Computed values

When hexagonal TaSi2(10-11) deposited on tetragonal Ca4As2O(101) is calculated with r2SCAN+rVV10 with HSE06 band edges (remark: this method failed a lab check: a barrier's change between two metals on one substrate), the n-type SBH is 0.89 eV and the p-type SBH is 0.97 eV. We ran r²SCAN on 121Sb Mössbauer spectroscopy of CaEuCu2Sb2 (space group P-3m1, #164) and found that its chemical isomer shift of antimony with respect to InSb is 2.09 mm/s, its electric quadrupole interaction parameter eQV_zz for antimony is 2.83 mm/s, its zz component of the Sb electric-field-gradient tensor in its principal axis system is -6.46 ×10²¹ V/m² and its electric field gradient asymmetry η at the antimony nucleus is 0.00.